Simulation summary

Q: What does r2SCAN give for the VLiCs₂O₄ (041) surface in Cmc2₁ (Cs termination above CsO, O and V, from the bulk band edges)?
A: The surface ionisation energy is 4.2 eV.